| formula | space group | theory | wavelength of the reflectance dip [nm] | reflectance R(λ_dip) [%] |
|---|---|---|---|---|
| Ca2Ni2Al | C2/c | r2SCAN | 430 | 50 |
| Ba3Cu2Al7 | R-3m | r2SCAN | 430 | 54 |
| Ba6Se3SCl2 | C2/m | r2SCAN+rVV10 | 670 | 1 |
| YAu5 | F-43m | r2SCAN | 610 | 53 |